Computed values

BaCaGa4O8 (Imm2, No. 44), at T = 300 K; r²SCAN; phonon thermal conductivity in the a direction inside one 100 nm grain 2.0 W/m-K; κL along b in a single 100 nm grain 2.1 W/m-K; grain-interior phonon thermal conductivity parallel to c at 100 nm grain size 2.1 W/m-K